Simulation summary

r2SCAN gives Au1 Pd2 Sr1 Zn2 in No. 65 a density of 9.24 g/cm³, a cohesive energy of 3.34 eV/atom and a states at Fermi level of 0.366 per eV per atom.
r2SCAN predicts that CsYZn2Po4 in P-3m1 has a density of 6.63 g/cm³, an energy above competing phases of 82 meV/atom and a cohesive energy of 2.86 eV/atom.
r2SCAN predicts that Ta2O5 in I4/mmm has a density of 7.40 g/cm³, an energy above competing phases of 38 meV/atom and a cohesive energy of 7.35 eV/atom. In the lab, Ta2O5 (phase not stated) shows a density of 8.311 g/cm³. In the lab, Ta2O5 (rhombic) shows a cohesive energy of 7.1745 eV per atom (0 K).
PBE gives Cl6 K1 Sb1 in No. 148 a density of 2.34 g/cm³, an energy above competing phases of 20 meV/atom and a cohesive energy of 2.59 eV/atom.
r2SCAN predicts that KAsP2O8 in P-3 has a density of 3.23 g/cm³, an energy above competing phases of -17 meV/atom and a cohesive energy of 4.80 eV/atom.
r2SCAN gives strontium zinc oxysulfide in No. 186 a density of 4.35 g/cm³, an energy above competing phases of -3 meV/atom and a cohesive energy of 4.32 eV/atom.
r2SCAN+rVV10 predicts that NaCaSb in F-43m has a density of 3.11 g/cm³, an energy above competing phases of 21 meV/atom and a cohesive energy of 2.99 eV/atom.
r2SCAN+rVV10 gives Li6O(PO4)Cl in F-43m a density of 2.29 g/cm³, an energy above competing phases of 7 meV/atom and a cohesive energy of 4.61 eV/atom.
LDA predicts that Ca1 Ga2 Ni2 in No. 139 has a density of 6.36 g/cm³ and a states at Fermi level of 0.64 per eV per atom.
r2SCAN predicts that La1 Mo4 O12 in No. 229 (no spin) has a density of 5.22 g/cm³, a cohesive energy of 5.94 eV/atom and a states at Fermi level of 0.212 per eV per atom.
r2SCAN gives KMg2AlS4 in I-42m a density of 2.18 g/cm³ and a cohesive energy of 3.96 eV/atom.
r2SCAN predicts that Ti3NiH4 in P4/mmm has a density of 4.93 g/cm³, an energy above competing phases of 44 meV/atom, a cohesive energy of 3.97 eV/atom and a states at Fermi level of 0.52 per eV per atom.
r2SCAN+rVV10 gives CsSb2 in C2/m a density of 5.24 g/cm³, an energy above competing phases of 20 meV/atom and a cohesive energy of 2.55 eV/atom.
r2SCAN predicts that Al3 Cs4 F13 in No. 123 has a density of 4.48 g/cm³, an energy above competing phases of 39 meV/atom and a cohesive energy of 4.80 eV/atom.
PBEsol predicts that Ga1 Li1 Mg1 in No. 62 has a density of 3.23 g/cm³ and a states at Fermi level of 0.24 per eV per atom.
r2SCAN gives B1 Cu1 Pt3 in No. 167 a density of 16.17 g/cm³, a cohesive energy of 5.56 eV/atom and a states at Fermi level of 0.439 per eV per atom.
PBE gives F6 Fe1 Zr1 in No. 225 a density of 3.13 g/cm³, an energy above competing phases of -17 meV/atom and a cohesive energy of 5.32 eV/atom.
r2SCAN predicts that titanium digermanide in No. 139 has a density of 6.66 g/cm³, a cohesive energy of 4.35 eV/atom and a states at Fermi level of 0.821 per eV per atom. In experiments on TiGe2 (TiSi2 type, Fddd), the density is 6.69 g/cm³ (X-ray).
r2SCAN gives Ac2 Co1 Np1 O6 in No. 14 a density of 9.40 g/cm³, an energy above competing phases of 131 meV/atom and a cohesive energy of 6.39 eV/atom.
PBE gives F7 Ir1 Pd1 in No. 74 a density of 4.86 g/cm³, an energy above competing phases of -20 meV/atom, a cohesive energy of 3.50 eV/atom and a states at Fermi level of 0.38 per eV per atom.
r2SCAN+rVV10 predicts that B2 Bi2 O3 Te3 in No. 150 has a density of 6.03 g/cm³ and a cohesive energy of 4.76 eV/atom.
r2SCAN+rVV10 gives N1 O3 Rb1 Ti2 in No. 2 a density of 3.93 g/cm³, an energy above competing phases of 39 meV/atom and a cohesive energy of 6.09 eV/atom.
r2SCAN predicts that ilmenite-type NaMgCl3 has a density of 2.24 g/cm³, an energy above competing phases of 5 meV/atom and a cohesive energy of 3.47 eV/atom.
r2SCAN predicts that RbNa2Mn3P3 in P4/nmm has a density of 3.44 g/cm³, an energy above competing phases of 3 meV/atom and a cohesive energy of 3.21 eV/atom.
r2SCAN predicts that KMnH3 in Pm-3m has a density of 2.63 g/cm³, an energy above competing phases of 14 meV/atom and a cohesive energy of 2.40 eV/atom.
r2SCAN+rVV10 predicts that Sr2SeS in I41/amd has a density of 4.12 g/cm³, an energy above competing phases of 9 meV/atom and a cohesive energy of 4.85 eV/atom.
r2SCAN+rVV10 predicts that As2 Be2 Mg1 in No. 164 has a density of 4.05 g/cm³, an energy above competing phases of -73 meV/atom and a cohesive energy of 3.59 eV/atom.
r2SCAN predicts that Fe1 K3 O5 in No. 140 has a density of 2.81 g/cm³ and a cohesive energy of 3.78 eV/atom.
r2SCAN gives Mo1 Nb1 W8 in No. 160 a density of 17.16 g/cm³.
PBEsol predicts that Ba1 H2 N2 Ra1 in No. 99 has a density of 6.16 g/cm³.
r2SCAN+rVV10 predicts that NaCaVO4 in Cmcm has a density of 3.09 g/cm³, an energy above competing phases of 10 meV/atom and a cohesive energy of 5.68 eV/atom.
r2SCAN+U predicts that Cs1 F4 Fe1 in No. 129 has a density of 4.40 g/cm³ and an energy above competing phases of -16 meV/atom.